Crystal & Symmetry & Functional & Remark & Result \\
\hline
CaZn2Sb2 & P-3m1 & r2SCAN + SOC & The undoped crystal's own electrons and holes change the coefficient by 10 μV/K or more up to 10¹⁹ per cm³ at 300 K, up to 10¹⁹ at 600 K and up to 10²⁰ at 900 K, and the second set's often at heavier doping and lower temperature too. Those values, of which some even have their sign reversed, hang on the overlap, and on giving electrons and holes the same relaxation time. r2SCAN can close a real gap. HSE06 gives these bands a gap of 0.27 eV & intrinsic a-axis thermopower at 300 K -110 μV K⁻¹; intrinsic a-axis thermopower at 600 K -121 μV K⁻¹; intrinsic a-axis thermopower at 900 K -124 μV K⁻¹; intrinsic c-axis thermopower at 300 K 188 μV K⁻¹; intrinsic c-axis thermopower at 600 K 176 μV K⁻¹; intrinsic c-axis thermopower at 900 K 145 μV K⁻¹ \\
BOS & P1 & r2SCAN + SOC & The undoped crystal's own electrons and holes change the coefficient by 10 μV/K or more up to 10¹⁸ per cm³ at 900 K, and the second set's often at heavier doping and lower temperature too. Those values hang on the gap, and on giving electrons and holes the same relaxation time. r2SCAN usually makes a gap too narrow. HSE06 gives these bands a gap of 2.17 eV & S_undoped(900 K) -474 μV K⁻¹ \\
SrCa8Sb6 & R-3 & HSE06 + SOC & - & intrinsic a-axis thermopower at 900 K -234 μV K⁻¹; intrinsic c-axis thermopower at 900 K 424 μV K⁻¹ \\
Ba2CaGa2P4 & C2/m & HSE06 + SOC & - & thermoelectric power of the undoped crystal along its lowest-resistivity direction at 600 K -552 μV K⁻¹; thermoelectric power of the undoped crystal along its lowest-resistivity direction at 900 K -408 μV K⁻¹; Seebeck coeff. (intrinsic, 2nd most conductive direction, 600 K) 429 μV K⁻¹; Seebeck coeff. (intrinsic, 2nd most conductive direction, 900 K) 383 μV K⁻¹; zero-doping Seebeck coefficient at 600 K in the third most conductive principal direction -267 μV K⁻¹; zero-doping Seebeck coefficient at 900 K in the third most conductive principal direction -172 μV K⁻¹ \\
FeOCl-type ZrNI & - & r2SCAN + SOC & - & S_undoped(900 K) -105 μV K⁻¹ \\
CuScTe2 & R3m & HSE06 + SOC & - & intrinsic a-axis thermopower at 300 K 145 μV K⁻¹; intrinsic a-axis thermopower at 600 K 23 μV K⁻¹; intrinsic a-axis thermopower at 900 K -10 μV K⁻¹; intrinsic c-axis thermopower at 300 K 317 μV K⁻¹; intrinsic c-axis thermopower at 600 K 238 μV K⁻¹; intrinsic c-axis thermopower at 900 K 194 μV K⁻¹ \\
TaNiAs & Pnma & r2SCAN + SOC & The undoped crystal's own electrons and holes change the coefficient by 10 μV/K or more up to 10²¹ per cm³ at 300 K, up to 10²¹ at 600 K and up to 10²¹ at 900 K, and the second set's often at heavier doping and lower temperature too. Those values hang on the overlap, and on giving electrons and holes the same relaxation time. r2SCAN can close a real gap. HSE06 gives these bands no gap & intrinsic c-axis thermopower at 300 K 59 μV K⁻¹; intrinsic c-axis thermopower at 600 K 47 μV K⁻¹; intrinsic c-axis thermopower at 900 K 31 μV K⁻¹ \\
Ta2PdSe2S4 & C2/m & HSE06 + SOC & - & thermoelectric power of the undoped crystal along its lowest-resistivity direction at 300 K -20 μV K⁻¹; thermoelectric power of the undoped crystal along its lowest-resistivity direction at 600 K -11 μV K⁻¹; Seebeck coeff. (intrinsic, 2nd most conductive direction, 300 K) -22 μV K⁻¹; Seebeck coeff. (intrinsic, 2nd most conductive direction, 600 K) -18 μV K⁻¹; Seebeck coeff. (intrinsic, 2nd most conductive direction, 900 K) -23 μV K⁻¹ \\